Formula & Symmetry & System & Theory & Remark & Result \\
\hline
CrGeS3 & No. 148 & - & r²SCAN+rVV10 & - & mass density 3.79 g/cm^3; formation energy with respect to competing phases 30 meV per atom; cohesive energy E_c 4.07 eV/atom \\
La2Zn5Ga3 & No. 72 & - & r²SCAN & - & mass density 6.96 g/cm^3; formation energy with respect to competing phases 0 meV per atom; cohesive energy E_c 2.92 eV/atom; density of states at the Fermi level 0.28 per eV per atom \\
MgHg3Se3Te & No. 156 & - & GGA-PBEsol & - & mass density 6.928 g/cm^3; mean NN distance 2.652 Å; a 4.389 Å; c 14.23 Å; average nearest-neighbor distance at the 4-coordinate Hg site 2.708 Å \\
Ti5S8 & Cm & - & r²SCAN+rVV10 & - & mass density 3.50 g/cm^3 \\
amorphous Si0.64B0.22Zr0.14O1.89 & - & - & r²SCAN+rVV10 & a learned potential made the glass & ρ 2.617 g/cm^3; modulus of elasticity 61.111 GPa; mean cation coordination number 3.977; mean bond distance 1.651 Å; formation energy relative to the pure elements -2.957 eV/atom \\
Mn9Co4Po3 & No. 65 & - & r²SCAN & - & mass density 7.59 g/cm^3; formation energy with respect to competing phases 88 meV per atom; cohesive energy E_c 3.56 eV/atom; density of states at the Fermi level 0.28 per eV per atom \\
AgGe2Te3 & C2/m & C2/m order & r²SCAN & - & mass density 6.878 g/cm^3; mean NN distance 2.921 Å; a 7.195 Å; b lattice parameter 12.52 Å; c 7.224 Å; β (conventional cell) 109.3 degrees \\
amorphous S0.82Ge0.18 & - & - & r²SCAN+rVV10 & a learned potential made the glass & ρ 2.36 g/cm^3 \\